DFT results

NaSr3PtO6 (R-3c)
functional: DFT (r2SCAN)
Curie point temperature: 140 K
mean-field estimate of the ordering temperature: 189 K
Weiss constant θ: 189 K
bandwidth of the spin-wave dispersion: 203 meV

Ru$_5$Mg$_2$GeB$_2$ (P4/mbm, tetragonal)
functional: DFT (r2SCAN)
ruthenium 4d occupation number per atom: 7.5
band center ε_4d − E$_F$ of occupied Ru states: -2.45 eV
germanium 4s occupation number per atom: 1.3
band center ε_4s − E$_F$ of occupied Ge states: -9.69 eV
germanium 4p occupation number per atom: 2.8
band center ε_4p − E$_F$ of occupied Ge states: -4.15 eV

P-3m1 CaMg2As2(0001) on Fd-3m Si(111), fit 2
functional: r²SCAN+rVV10
shortest film–substrate distance: 2.45 Å

Cu2InAlTe4 (I-4), Cu vacancy, site 2c at 0 0.5 0.25
functional: hybrid DFT (HSE06)
(0/1-) acceptor level above the valence band: 0.05 eV
(0/1-) acceptor level below the conduction band: 1.50 eV

film of AgInTe$_2$(001) (I-42d) on InGaSb$_2$(001) (P-4m2) [zincblende (100)], lattice match 4
functional: r²SCAN+rVV10
remark: not checked against measurements
band offset VBM(AgInTe$_2$) − VBM(InGaSb$_2$): -0.17 eV
band offset CBM(AgInTe$_2$) − CBM(InGaSb$_2$): 0.37 eV

K$_3$Cs$_3$TeS$_2$Se$_3$ (R3, rhombohedral)
functional: LAK
remark: doubtful: it includes the strain energy of another functional's geometry
E$_f$: -1.1 eV per atom

DyNd$_2$Na$_3$Se$_6$ (C2/m, monoclinic)
functional: hybrid DFT (HSE06)
remark: 4f levels left out
computed E$_g$^dir: 2.95 eV

Al$_4$GaCuSe$_8$ (P-42m, tetragonal)
functional: DFT (r2SCAN)
B/G ratio: 1.70
speed of sound (longitudinal): 4.32 km/s
speed of sound (transverse waves): 2.48 km/s
mean sound speed: 2.76 km/s
θ$_{Debye}$: 285 K
κ$_{min}$: 0.62 W/mK

Ag$_8$OF$_6$ (R-3, rhombohedral)
functional: DFT (r2SCAN)
fraction of incident sunlight absorbed by an opaque specimen: 81 %
visible light transmittance of a 10 nm film: 70 %
width of the hyperbolic region: 0.00 eV
absorptive part ε$_2$ of the interband dielectric function averaged from 800 to 2500 nm: 2.2

SbAsP$_2$ (R3m, rhombohedral)
functional: r²SCAN+rVV10
real permittivity ε′ at 633 nm: 22
imaginary part of the dielectric function at 633 nm: 21

AlCaLa$_2$ (P4/mmm, tetragonal)
functional: DFT (r2SCAN)
average volume per atom: 35 Å³ per atom

Ni$_2$CoCr (I-4m2, tetragonal)
functional: r²SCAN+SOC
magnetocrystalline anisotropy K: 0.22 MJ/m³
magnetic anisotropy ΔE: 0.030 meV per magnetic atom
magnetization due to electron spin: 0.16 T

NdH2I (R-3m)
functional: r²SCAN+rVV10
remark: 4f levels left out
ΔE$_{hull}$: 0.0 meV atom⁻¹
crystal density: 5.83 g/cc
energy of formation including the spin-orbit interaction: -1.063 eV per atom

RbBaSiO$_4$H (P2$_1$, monoclinic)
functional: hybrid DFT (HSE06)
computed bandgap energy: 5.6 eV

Al$_8$Cr$_4$Sc (I4/mmm, tetragonal)
functional: r²SCAN+SOC
magnetocrystalline anisotropy K: -0.40 MJ/m³
magnetic anisotropy ΔE: -0.13 meV per magnetic atom

Zr$_2$HfN (C222$_1$, orthorhombic), spin-orbit: if heavy
functional: Eliashberg theory (on r²SCAN's linear response, with PBEsol's spin-orbit correction)
isotropic Eliashberg T$_c$: 0.0 K
T$_c$ (anisotropic Eliashberg, r2SCAN, any SOC correction included): 0.0 K
electron-phonon coupling strength: 0.23
r2SCAN logarithmically averaged phonon energy ħω_log, with the spin-orbit coupling correction if any: 16.6 meV
γ (r2SCAN, with SOC correction if any): 3.74 mJ/(mol K²)
electron–phonon coupling constant times mean square phonon energy (r2SCAN, including any spin–orbit correction): 139 meV²

C$_{15}$H$_{15}$FN$_4$O$_4$ (P-1, triclinic)
functional: r²SCAN+rVV10
average electron effective mass: 3.20 m0

ReMoS$_3$Se (P2/m, monoclinic), 2D sheet, 2-layer
functional: rev-vdW-DF2
computed bandgap energy: 0.0 eV

InTlBr$_4$ (P2/c, monoclinic)
functional: r²SCAN+rVV10
ΔE$_{hull}$: 25 meV atom⁻¹
cohesive energy per atom: 2.80 eV per atom
crystal density: 5.04 g/cc
energy of formation including the spin-orbit interaction: -0.944 eV per atom

Al2GeSe (I-42d), interstitial Se
functional: r²SCAN with HSE06 band edges
remark: further charges may be stable
E$_{ZPL}$ (hole capture, initial charge -2): 1.46 eV
lattice relaxation energy for hole capture by the -2 charge state: 0.37 eV
emission peak energy for radiative hole capture in charge state -2: 1.09 eV
emission linewidth at 300 K for hole capture by the -2 charge state: 0.34 eV

CsNiPaSe3 (P21/m)
functional: r²SCAN+rVV10
cesium 5p occupation number per atom: 6.0
band center ε_5p − E$_F$ of occupied Cs states: -9.61 eV
nickel 3d occupation number per atom: 8.8
band center ε_3d − E$_F$ of occupied Ni states: -1.58 eV
protactinium 6d occupation number per atom: 2.9
protactinium 5f occupation number per atom: 1.7

2H-tungsten disulfide (P6$_3$/mmc, hexagonal)
functional: r²SCAN+SOC
remark: The undoped crystal's own electrons and holes change the coefficient by 10 μV/K or more up to 10¹⁸ per cm³ at 900 K, and the second set's often at heavier doping and lower temperature too. Those values hang on the gap, and on giving electrons and holes the same relaxation time. r2SCAN usually makes a gap too narrow. HSE06 gives these bands a gap of 1.60 eV
intrinsic carrier concentration at 600 K: 1.3e+15 cm⁻³
intrinsic carrier concentration at 900 K: 1.1e+17 cm⁻³

NbTa$_5$N$_6$ (Imm2, orthorhombic)
functional: DFT (r2SCAN)
ρ(300 K): 12 μΩ·cm

Au$_5$Cu$_4$V (P4/mmm, tetragonal)
functional: DFT (r2SCAN)
average atomic basin volume of vanadium from Bader analysis: 11.0 Å^3
average atomic basin volume of copper from Bader analysis: 11.0 Å^3
average atomic basin volume of gold from Bader analysis: 18.7 Å^3